First-principles data

Within DFT-r2SCAN, the Mn-Pd-Al compound MnPd4Al5 in P4/mmm is found to have a Mn 3d contribution to N(E_F) in states per eV per Mn atom of 0.67, a Pd 4d contribution to N(E_F) in states per eV per Pd atom of 0.20 and an Al 3p contribution to N(E_F) in states per eV per Al atom of 0.28.
CoLaSiN in P4/nmm was studied in DFT-r2SCAN, where its La 5d contribution to N(E_F) in states per eV per La atom equals 0.33, its La 4f contribution to N(E_F) in states per eV per La atom equals 0.064, its Co 3d contribution to N(E_F) in states per eV per Co atom equals 0.58, its Si 3p contribution to N(E_F) in states per eV per Si atom equals 0.16 and its N 2p contribution to N(E_F) in states per eV per N atom equals 0.15.
Within DFT-r2SCAN, the Mg-Pt-In compound Mg2PtIn in P4/mmm is found to have a Pt 5d contribution to N(E_F) in states per eV per Pt atom of 0.14, an In 5s contribution to N(E_F) in states per eV per In atom of 0.080 and an In 5p contribution to N(E_F) in states per eV per In atom of 0.43.
VPt8Ga2 in C2/m was studied in DFT-r2SCAN, where its V 3d contribution to N(E_F) in states per eV per V atom equals 1.28, its Pt 5d contribution to N(E_F) in states per eV per Pt atom equals 0.79, its Ga 4s contribution to N(E_F) in states per eV per Ga atom equals 0.079 and its Ga 4p contribution to N(E_F) in states per eV per Ga atom equals 0.23.